[DFT-LDA] BiSb3Te6 (space group Pm): volume of the unit cell = 314.2 Å³, number of atoms in the cell = 10
[r²SCAN] Bi2MnTiO6 (space group P21): conventional cell volume (40 atoms) = 576.8 Å³